First-principles data

1. IrP2O7 (P-1): r²SCAN E(VB) − E(VB−1) in the spin channel of the valence-band maximum 0.03 eV
2. AgMg3Li (Cmcm): r²SCAN ⟨q_Bader⟩(Li) 0.83 e, ⟨q_Bader⟩(Mg) 0.92 e, ⟨q_Bader⟩(Ag) -3.60 e
3. CdHgZn2S4 (Pm): PBEsol (remark: without LO-TO splitting) highest Γ-point phonon frequency 322 cm⁻¹
4. TlAu5K3 (Imma): r²SCAN modulus of rigidity (G) 16.8 GPa, elastic modulus (E) 44.6 GPa, Poisson's ratio (μ) 0.33, ρ 9.14 g/cm^3, B 42.8 GPa, AU 0.65
5. Rh3FeTi8 (P4/mmm): r²SCAN mean-field transition temperature TMF 94 K, Weiss temperature θW 94 K
6. MnNa2Ge2Se6 (I4/mcm): optB86b-vdW Mn spin moment 4.10 Bohr magnetons
7. LaTlNa2Cl6 (R3): r2SCAN+rVV10 energy above the ground-state hull 71 meV per atom, crystal binding energy relative to isolated atoms 3.86 eV atom⁻¹, ρ 3.50 g/cm^3, DFT+SOC formation energy -2.171 eV atom⁻¹
8. UP2O7 (P1): r2SCAN+U average Bader volume per U atom 17.9 Å3, average Bader volume per P atom 2.8 Å3, average Bader volume per O atom 18.4 Å3
9. I4/mmm NbPd3(001) on Pnma CaZrO3(010): r2SCAN+rVV10 (remark: this method failed a lab check: work of separation) work per unit area to separate the interface into two free surfaces 2.73 J/m²
10. AlGa2ZnLa (I-4m2): r²SCAN 400–700 nm absorption cross section per volume of a sphere in water in the small-particle limit 11 μm²/μm³, 700–1350 nm absorption cross section per volume of a sphere in water in the small-particle limit 4.4 μm²/μm³
11. ZnS (110) covered by ScSi: r2SCAN with HSE06 band edges (remark: this method failed a lab check: a barrier's change between two contacts on one III–V crystal; this method failed a lab check: a barrier's change between two nitrides or other such compounds on Si or Ge) n-type SBH 0.79 eV, p-type SBH 2.57 eV
12. 14H-silicon carbide: r²SCAN powder SHG coefficient 6.10 pm/V, largest second-harmonic generation d coefficient for all-parallel polarisations 10.9 pm/V, Miller's rule coefficient Δ 0.035 pm/V
13. α-YSF (P4/nmm), neutral F vacancy, F-rich: r²SCAN unrelaxed E_form 6.60 eV
14. AgCr(PO4)2 (P-1): r2SCAN+U modulus of rigidity (G) 44.7 GPa, elastic modulus (E) 109 GPa, Poisson's ratio (μ) 0.22, ρ 3.96 g/cm^3, B 56.4 GPa, AU 1.0
15. NbCu3Te3Se (R3m): r2SCAN+rVV10 and r2SCAN frequency of the most intense Raman mode 192 cm⁻¹, area percentage of the strongest Raman peak 57, Raman scattering efficiency of the most intense mode 9900 ×10⁻⁹ per cm per sr, Raman scattering efficiency dS/dΩ summed over all modes 17000 ×10⁻⁹ per cm per sr, mean ε∞ 8.87
16. Sc4ZnAl3 (R-3m): r²SCAN Sc-3d N(EF) per eV per Sc atom 0.67, Zn-3d N(EF) per eV per Zn atom 0.014, Al-3p N(EF) per eV per Al atom 0.14
17. MnSO3·3H2O (P21/c): r2SCAN+U+rVV10 average Bader volume per Mn atom 10.2 Å3, average Bader volume per H atom 1.6 Å3, average Bader volume per S atom 11.9 Å3, average Bader volume per O atom 15.6 Å3
18. ErCsS2 (P63/mmc), sulfur interstitial migration, path: the easiest: HSE06 on a learned potential's paths diffusion energy barrier 0.45 eV
19. Al6GaAg2 (Immm): r²SCAN electric field gradient (EFG) Vzz at silver nuclei -0.86 ×10²¹ V/m², Ag quadrupolar asymmetry parameter ηQ 0.53, electric field gradient (EFG) Vzz at gallium nuclei 2.32 ×10²¹ V/m², Ga quadrupolar asymmetry parameter ηQ 0.17, modulus of the gallium nuclear quadrupole coupling e²Qq/h 9.58 MHz, highest pure quadrupole resonance frequency of gallium 4.82 MHz
20. Cu4Ti3Mg (R-3m): EAM (force field) elastic tensor component C44 28.87 GPa, Poisson's ratio (Hill) 0.374, isotropic aggregate VP 5.103 km s⁻¹, polycrystalline shear wave velocity 2.292 km s⁻¹, Debye temperature from elastic constants 308.9 K
21. BiTeI (bismuth telluroiodide) (P3m1), T = 600 K: r2SCAN+rVV10 a-axis lattice thermal conductivity 1.4 W/(m·K), κL,b 1.4 W/(m·K), lattice thermal conductivity along the c axis 0.36 W/(m·K)
22. Sc3Ru2PdIn3 (P-62m): r²SCAN absorptive part ε2 of the interband dielectric function averaged from 800 to 2500 nm 43
23. GaIn2Sc3N6 (P-3m1): PET-OMAD-S (machine-learned potential) min. optical phonon freq. at Γ (imag. as negative) 66.98 cm⁻¹, κl,avg (300 K) 7.252 W/(m·K), κph(300 K) perpendicular to the c axis 7.888 W/(m·K), lattice thermal conductivity in the c direction at 300 K 5.980 W/(m·K), isotopically pure lattice thermal conductivity κ_pure at 300 K, averaged over x, y and z 7.267 W/(m·K)
24. SrMnO3 (strontium manganite) (C2221), T = 300 K: r2SCAN+U lattice heat conductivity 3.3 W/(m·K), kL (no isotope scattering) 3.3 W/(m·K), lattice thermal conductivity at a grain size of 100 nm 2.9 W/(m·K), thermal diffusivity due to phonons 1.2 mm²/s, isochoric heat capacity Cv 2.75 MJ/(m³ K), heat-capacity-weighted anharmonic linewidth-to-frequency ratio in percent 2.6
25. Pd8AsP2 (C2/m): r²SCAN product of resistivity and electron mean free path along the least favourable axis 25.4 ×10⁻¹⁶ Ω m²
26. NiCrTe2 (P21/c): r2SCAN+rVV10 ħω_p 0.79 eV, rms band velocity at the Fermi level 1.56 ×10⁵ m/s, resistivity–mean free path product (ρλ) 139 ×10⁻¹⁶ Ω m², minimum unscreened plasma frequency 0.62 eV, largest principal plasma frequency 0.96 eV, ρλ along the most favorable axis 99.7 ×10⁻¹⁶ Ω m²
27. PtMg8Si2 (C2/m): r²SCAN bare intraband plasma frequency ħω_p 3.45 eV, lowest of the three principal unscreened plasma energies 3.02 eV, lowest plasmon energy ħω_pl 13.28 eV, fraction of incident sunlight absorbed by an opaque specimen 39 %, VLT (10 nm film) 13 %, hyperbolic bandwidth 0.00 eV
28. Zn2Cu9Y3 (Immm): r²SCAN E_form -0.2 eV atom⁻¹
29. Mg7FeSi4O16 (P-1), at 600 K: r2SCAN+U median mean free path Λ of thermal energy carriers 11 nm, median phonon group velocity (heat-carrying modes) 4.3 km s⁻¹, median lifetime of heat-carrying phonons 2.4 ps
30. TiPoO4 (I41/a): r2SCANh mean atomic volume 12 Å^3/atom
31. AlBN2 (R3m), +3% biaxial strain in the (0001) plane: r²SCAN theoretical energy gap 3.9 eV
32. Cu4Pd7Mg (P-1): r²SCAN DOS at the Fermi level 0.37 per eV per atom